With r2SCAN+rVV10 with HSE06 band edges, we obtain for a Sb_{O} center in anti-K2NiF4-type Ca4OSb2 (optimal growth conditions for forming the defect) (remark: further charges may be stable) a defect formation energy E^f for a mid-gap Fermi level of 4.47 eV.
Calculations on cesium hexabromotungstate(V) (CsWBr6) (#160) with r2SCAN+U+rVV10 yield a formation energy per atom of -0.90 eV atom⁻¹.
Calculations on BLa2Pd6(0001) (#166) with r²SCAN yield a surface formation energy of 1.18 J/m^2.
Calculations on CdP2Rb4 (#166) with r2SCAN+rVV10 yield a crystallographic density D_x of 3.09 g/cm^3, a formation energy with respect to competing phases of -63 meV per atom and a cohesive energy (E_coh) of 2.11 eV atom⁻¹.
With rev-vdW-DF2, we obtain for a Zn_{Sn} center in IrSn2 (#225) (1 of 16 replaced) a near-Fermi-level density of states (DOS, window half-width ≈ 0.4 eV) of 0.466 states/eV per atom.
Calculations on a V_{Hf} center in Hf3O8Sn (#3) (on the 1a site, fractional coordinates 0, 0, 0) with r2SCAN with HSE06 band edges yield a number of unpaired electrons (q = +3) of 1, a number of unpaired electrons (q = +1) of 1, a number of unpaired electrons (q = -3) of 1 and a number of unpaired electrons (q = -4) of 0.00.
Calculations on BaMg(CO3)2 (R-3) with r2SCAN with HSE06 band edges (remark: only lower bounds) yield a p-type Fermi-level pinning energy relative to the valence band maximum of 0.49 eV and an n-type pinning energy below the conduction band minimum of 2.15 eV.
Calculations on CsBeF3 (P212121) with HISS+SOC yield a calculated direct gap E_g,dir of 10.02 eV.
Calculations on the tungsten (110)–silica (0001) (quartz structure) interface with r2SCAN+rVV10 with HSE06 band edges yield an electron injection barrier of 2.48 eV. Experiment gives W on SiO2 (amorphous) a Schottky barrier for electrons of 3.6 eV (film).
With r2SCAN+rVV10, we obtain for Bi4HgS6Se (#12) an electron mass parallel to the b-axis of 0.12 m₀, an electron effective mass m_e* at 3° from a of 0.21 m₀ and an electron effective mass at 3° from c* of 1.7 m₀.
With r²SCAN, we obtain for In2O8SnU (#65) a ΔE_hull of 34 meV per atom, a cohesive energy (E_coh) of 5.31 eV atom⁻¹, a crystallographic density D_x of 7.51 g/cm^3 and a formation energy E_f calculated with spin–orbit coupling (SOC) of -2.304 eV atom⁻¹.
Calculations on Ca3Ge2In3Ir (#189) with r²SCAN yield a 4s orbital population per Ge atom (occupied states) of 1.5, a centroid of the occupied Ge 4s PDOS (E_F = 0) of -8.07 eV, a 4p orbital population per Ge atom (occupied states) of 3.6 and a centroid of the occupied Ge 4p PDOS (E_F = 0) of -1.89 eV.
Calculations on KRbS6 (#12) with r²SCAN yield a lowest zone-centre optic mode frequency (negative when imaginary) of -65.14 cm⁻¹.
Calculations on C17H14AgClN2O5 (#11) with r2SCAN+rVV10 yield a formation energy per atom of 0.02 eV atom⁻¹.
With r2SCAN+U, we obtain for CuO6TeTi (#15) a mean combined spin moment of each Cu atom and the polarization it induces of 1 μ_B.
Calculations on AuCu2Ni2Pd3 (#99) with r2SCAN+DMFT at 600 K with a fixed double counting yield a magnetic-ion contribution to the states at the poorer edge of the DMFT gap (0 if there is no gap or a wide band sets it) of 0.00 %.